Computed values

Within r²SCAN, Hf2PtAl3 (P63/mmc) (remark: metallic, and in good metals electrons carry most of the heat) is found to have a B/G ratio of 1.54, a longitudinal sound velocity v_L of 5.24 km s⁻¹, a transverse elastic wave velocity v_t of 3.09 km s⁻¹, a mean sound speed of 3.42 km s⁻¹, a Θ_D of 398 K and a glass limit of κ_lat of 0.97 W/m-K. Co5V3 (Cmmm) was studied in r²SCAN (remark: metallic, and in good metals electrons carry most of the heat), where its B/G ratio equals 2.31, its longitudinal sound velocity v_L equals 6.41 km s⁻¹, its transverse elastic wave velocity v_t equals 3.36 km s⁻¹, its mean sound speed equals 3.76 km s⁻¹, its Θ_D equals 496 K and its glass limit of κ_lat equals 1.4 W/m-K. C6H12FeN8O8 (P-1) was studied in r²SCAN+rVV10, where its B/G ratio equals 2.28, its longitudinal sound velocity v_L equals 4.52 km s⁻¹, its transverse elastic wave velocity v_t equals 2.38 km s⁻¹, its mean sound speed equals 2.66 km s⁻¹, its Θ_D equals 376 K and its glass limit of κ_lat equals 1.2 W/m-K. CoMnB2 (P21/m) was studied in r²SCAN (remark: metallic, and in good metals electrons carry most of the heat), where its B/G ratio equals 1.67, its longitudinal sound velocity v_L equals 8.18 km s⁻¹, its transverse elastic wave velocity v_t equals 4.72 km s⁻¹, its mean sound speed equals 5.24 km s⁻¹, its Θ_D equals 779 K and its glass limit of κ_lat equals 2.4 W/m-K.